DFT results

Within r²SCAN, TaV3Ru4 [R-3m] is found to have a N(EF) of 0.80 per eV per atom. Within DFT-LDA, BeCdSn2Sb2As2 [Fmm2] (remark: doubtful: it includes the strain energy of another functional's geometry) is found to have a ΔE_mix vs. I-42m BeCdSn2As4 and I-42m BeCdSn2Sb4 of 22.33 meV per atom. Within r2SCAN+rVV10 shifted to the HSE06 gap, C3H4CdIN3S [P21/c] is found to have a n∞ of 1.85, an electronic contribution to the dielectric constant of 3.42, a real refractive index (589 nm) of 1.90, a long-wavelength refractive-index anisotropy of 0.143, a birefringence at 589 nm of 0.156 and an Abbe number of 25. Zr2BeB3 (zirconium beryllium boride) [P-6m2] (spin-orbit: if heavy) was studied in r²SCAN, where its ρph(300 K) along the best-conducting direction (r2SCAN, SOC-corrected where applicable) equals 9.14 μΩ cm, its ratio of worst-direction to best-direction resistivity in r2SCAN, after any SOC correction equals 1.11, its electrical resistivity due to phonon scattering at 77 K in the Ziman approximation, using r2SCAN with any correction for spin-orbit interaction equals 0.52 μΩ cm, its temperature coefficient of the phonon-limited resistivity at 300 K equals 0.498 % per K, its r2SCAN Drude scattering time τ of electrons at 300 K, including any SOC correction equals 15.8 fs and its r²SCAN intraband plasma frequency with spin-orbit coupling correction, if any equals 5.73 eV. Within r²SCAN, La4B3C4 [P2/m] (remark: metallic, and in good metals electrons carry most of the heat) is found to have a bulk-to-shear modulus ratio of 2.33, a longitudinal sound velocity of 5.10 km/s, a shear wave velocity of 2.67 km/s, an average acoustic velocity of 2.98 km/s, a Debye temperature (ΘD) of 345 K and a minimum lattice thermal conductivity of 0.87 W/mK. Within r2SCAN+rVV10 with HSE06 band edges, cubic ScPt(110) on a rhombohedral CuInO2(01-12) substrate (remark: this method failed a lab check: a barrier's change between two metals on one substrate) is found to have an n-type Schottky barrier of 0.04 eV and a p-type Schottky barrier of 1.64 eV. a bilayer with WSTe on top of ZrS2 was studied in HSE06 with r2SCAN's spin-orbit shift (remark: unreliable, as it has next to no gap), where its theoretical Eg(ZrS2) equals 1.98 eV and its theoretical Eg(WSTe) equals 1.65 eV. Rb3PtH5 (rubidium platinum hydride) [P4/mbm] was studied in r²SCAN, where its mean on-site interatomic force constant (IFC) for Rb equals 28 N/m, its mean on-site interatomic force constant (IFC) for Pt equals 332 N/m and its mean on-site interatomic force constant (IFC) for H equals 76 N/m. Within r2SCAN+rVV10, NbCoRuSi2 (niobium cobalt ruthenium silicide) [I-4m2] (in the NbCoNiSi2 lattice) is found to have a theoretical band gap of 0.00 eV. H-LaBO3 [P2_1/m] (calculated at 300 K) was studied in r²SCAN, where its median mean free path of heat-carrying phonons equals 9.5 nm, its thermal-conductivity-weighted median phonon group velocity equals 2.7 km/s and its κ-weighted median phonon relaxation time equals 3.1 ps. Within r²SCAN, V3P [I-4] is found to have a volume-specific absorption cross-section σ_abs/V of a small sphere in H₂O (400–700 nm) of 11 μm²/μm³ and a volume-specific absorption cross-section σ_abs/V of a small sphere in H₂O (700–1350 nm) of 3.7 μm²/μm³. Within HSE, BaIrGeO6 [P312] is found to have a net magnetization of 0.33 μB/atom. RbK3N4F2 [Cm] (pressure: 10 GPa) was studied in r²SCAN, where its lowest optical phonon frequency at Γ (imaginary shown as negative) equals 77.13 cm^-1. HgBeS2 (mercury beryllium sulfide) [Cm] was studied in r²SCAN, where its elastic constant C46 equals 7.8 GPa. the Ba-Au-Sn compound BaAuSn2 [C2/c] was studied in r²SCAN, where its plasma frequency equals 3.27 eV, its root mean square (RMS) electron velocity on the Fermi surface equals 5.80 ×10⁵ m/s, its resistivity–mean free path product (ρλ) equals 28.0 ×10⁻¹⁶ Ω m², its minimum plasma energy ħω_p equals 2.71 eV, its largest intraband plasma frequency equals 4.08 eV and its ρλ product along the best axis equals 18.4 ×10⁻¹⁶ Ω m². Holes in AlTe (aluminum telluride) [P6_3/mmc] was studied in r2SCAN with spin–orbit coupling (remark: The undoped crystal's own electrons and holes change the coefficient by 10 μV/K or more up to 10¹⁸ per cm³ at 900 K, and the second set's often at heavier doping and lower temperature too. Those values hang on the gap, and on giving electrons and holes the same relaxation time. r2SCAN usually makes a gap too narrow. HSE06 gives these bands a gap of 1.38 eV), where its 600 K Seebeck coefficient when doped to 1e+18 carriers per cubic centimeter equals 512 μV K⁻¹, its 600 K Seebeck coefficient when doped to 1e+19 carriers per cubic centimeter equals 315 μV K⁻¹ and its 600 K Seebeck coefficient when doped to 1e+20 carriers per cubic centimeter equals 135 μV K⁻¹.